Calculated properties

Compound & Space group & Method & Magnetisation μ_0M computed with the r²SCAN functional [T] \\
\hline
Ba8Mn3Os4WO24 & R-3m, #166 & r2SCAN meta-GGA & 0.00 \\
Mn3Co2 & R-3m & r2SCAN meta-GGA & 0.00 \\